Calculated properties

Q: What does r²SCAN give for Sc2NiZnC (P4/mmm)?
A: The states at the Fermi level per eV per atom of its element (Sc 3d) is 0.71, the states at the Fermi level per eV per atom of its element (Ni 3d) is 0.60, the states at the Fermi level per eV per atom of its element (Zn 3d) is 0.008 and the states at the Fermi level per eV per atom of its element (C 2p) is 0.22.

Q: What does r2SCAN+rVV10 give for rhombohedral Cs3RbK4Cl8 (R-3m)?
A: The volume is 34.8 Å³/atom.

Q: What does r2SCAN+U+rVV10 give for monoclinic Fe2RhBr8 (Cm)?
A: The energy above hull is 98 meV/atom and the density is 4.46 g/cm³.

Task: estimate the r²SCAN result for orthorhombic Ca2In2O5 (Pnma).
Answer: electronic permittivity by r2SCAN 3.90